Calculated properties

Crystal & Symmetry & Method & Result \\
\hline
K2NaMnF6 & I4/mmm & r²SCAN+U & unit cell volume 284.6 Å³; number of atoms in the cell 20 \\
Fe₅Ni₃ & Fmmm & r2SCAN & unit cell volume (32 atoms) 364.8 Å³ \\
Cd3Hg5S8 & P3m1 & Stillinger-Weber (force field) & unit cell volume 400.4 Å³; number of formula units Z 1 \\
Sr₃Bi₂Se₆ & R3̄m & r²SCAN+rVV10 & unit cell volume (hexagonal axes, 33 atoms) 982.4 Å³; volume per atom 29.77 Å³ \\
MgBiSe₂Br & C2/m & PET-OMat-S (machine-learned potential) & unit cell volume 552.0 Å³; number of atoms in the cell 20 \\
Sc2AgCuCl8 & P-4 & PBE & unit cell volume (Z = 1) 376.3 Å³ \\
CdAl₂Se₄ & Cccm & BLYP & unit cell volume 770.9 Å³; number of atoms in the cell 28 \\
YPdGe₂ & Cmcm & r²SCAN+rVV10 & unit cell volume 306.4 Å³; number of formula units Z 4; volume per atom 19.15 Å³ \\
Ti2SnN & P63/mmc & PBEsol & unit cell volume 113.2 Å³; number of atoms in the cell 8; volume per atom 14.14 Å³ \\
MoRh₂Ni & Amm2 & MACE-MPA-0 (machine-learned potential) & unit cell volume (16 atoms) 218.5 Å³ \\
Ba₂SrP₂O₈ & R3̄m & HSE06 & unit cell volume (hexagonal axes) 554.8 Å³; number of atoms in the cell 39; volume per atom 14.22 Å³ \\
rock salt LiI & - & PBE0 & unit cell volume 215.9 Å³; number of atoms in the cell 8; volume per atom 26.99 Å³ \\
MnFe₂Sn₃ & Cmmm & r2SCAN & unit cell volume (12 atoms) 224.4 Å³; volume per atom 18.70 Å³ \\
Mg₂ScRuO₆ & P1 & r2SCAN & unit cell volume 215.0 Å³; number of atoms in the cell 20 \\
Ag7Zn3 & C2/m & r²SCAN+D4 & unit cell volume 321.5 Å³; number of atoms in the cell 20 \\
Rh₂PtSn₄ & C2/m & r2SCAN & unit cell volume (14 atoms) 285.6 Å³ \\
BaPt & Cmcm & PBE & unit cell volume 240.8 Å³; number of atoms in the cell 8 \\
WMo & C2/m & EAM (force field) & unit cell volume 190.4 Å³; number of formula units Z 6 \\
MgAg2SnSe4 & I-42m & SevenNet-l3i5+D3(BJ) (machine-learned potential) & unit cell volume (Z = 2) 434.9 Å³; volume per atom 27.18 Å³ \\
Cr₅B₃ & I4/mcm & r2SCAN & unit cell volume 289.0 Å³; number of formula units Z 4 \\
RbLiI₂O₆ & Pm & HSE06 & unit cell volume 206.5 Å³; number of formula units Z 1 \\
ScHfRu2 & P4/mmm & r2SCAN & unit cell volume (Z = 1) 66.24 Å³; volume per atom 16.56 Å³ \\
RuInO4 & P21/c & MACE-MPA-0 (machine-learned potential) & unit cell volume (Z = 2) 145.6 Å³; volume per atom 12.13 Å³ \\
Sr₂TiRuO₆ & P4/mmm & PBE & unit cell volume 122.6 Å³; number of formula units Z 1 \\
In₃GaAl₂N₆ & P3m1 & PBEsol & unit cell volume (Z = 1) 157.1 Å³ \\
La₅Cu₂Ge & I4/mcm & r2SCAN & unit cell volume 886.7 Å³; number of formula units Z 4; volume per atom 27.71 Å³ \\
RuO₂ & P4₂/mnm & PBE & unit cell volume (6 atoms) 64.42 Å³ \\
CuAlSnSe4 & I-4 & HSE06 & unit cell volume 355.7 Å³; number of formula units Z 2 \\
FeCo₃Ni₂ & P1̄ & MACE-MPA-0 (machine-learned potential) & unit cell volume 133.4 Å³; number of formula units Z 2; volume per atom 11.12 Å³ \\
Y₃Co₄Ni₂ & P6̄m2 & r2SCAN & unit cell volume 314.5 Å³; number of formula units Z 2 \\
MnGaGe & P4/nmm & r2SCAN & unit cell volume (Z = 2) 97.08 Å³ \\
Bi₁₆SnO₁₉(SO₃)₇ & P1 & HSE06 & unit cell volume (64 atoms) 953.6 Å³ \\